CaAu2Zn6 in P4/mmm, No. 123 was studied in DFT-r2SCAN, where its bare plasma frequency ω_pl equals 7.11 eV, its Fermi-surface rms average of v_F equals 10.8 ×10⁵ m/s, its ρ_0λ product equals 11.1 ×10⁻¹⁶ Ω m², its lowest Drude plasma frequency equals 6.09 eV, its ω_p,max equals 7.57 eV and its best-axis ρλ equals 9.79 ×10⁻¹⁶ Ω m². Within DFT-r2SCAN, CaZn2Al in Cmcm, No. 63 is found to have an average partial charge on calcium by Bader partitioning of 1.34 e, an average partial charge on zinc by Bader partitioning of -0.72 e and an average partial charge on aluminum by Bader partitioning of 0.10 e.